Calculated properties

Crystal, Space group, Method, Remark, Bulk modulus [GPa]
Hf5Al2C3, R-3m, PBEsol, -, 155
Hg7Se6Te, R3m, SevenNet-l3i5 (machine-learned potential), -, 41
C18H24O2, P-1, r²SCAN+rVV10, -, 14
RbInO2, R-3m, PBEsol, -, 95
ordered Hg0.25Zn0.75S0.5Te0.5, P3m1, SG4, -, 54
CdSn3S4, P4/mmm, PET-OMat-S (machine-learned potential), -, 55
Li4Ni3Sn(PO4)4, Pm, r²SCAN+U+rVV10, -, 89
Cd5Se4S, P3m1, r²SCAN+rVV10, -, 55
ordered Mg0.5Zn0.5Se, Pmc21, r²SCAN+rVV10, -, 58
LaSc2Pt4Al, R-3m, r²SCAN, -, 108
CuTi2Sb2P, Cm, PET-OMAD-S (machine-learned potential), doubtful: it relaxed to a cell whose proportions differ from the given one's by over 8%, 100
Cu2HgGeSeS3, Cm, r²SCAN, -, 73
NdTeSe, P4/nmm, r²SCAN+rVV10, -, 69
Fr4SnTe4, I-42m, r²SCAN+rVV10, -, 14
Y3Mg2Pt3, P63/mcm, r²SCAN, -, 80
Tb2FeGa6, Fm-3m, r²SCAN, -, 88
ordered Hg0.75Cd0.25Te, P-43m, r²SCAN, -, 40
Ba2MgZn2, C2/c, r²SCAN, -, 22
CaFe2Ti2(PO4)6, R3, r²SCAN+U, -, 60
CsGaUO2(PO4)2, P-1, r²SCAN, -, 32
Ti5NiPd4, P4/mmm, r²SCAN, -, 162
La2Mo2Si2C, C2/m, r²SCAN, -, 113
C18H14N2O2Te2, P21/c, rVV10, -, 16
Sr4BiAsO, I4mm, r²SCAN+rVV10, -, 45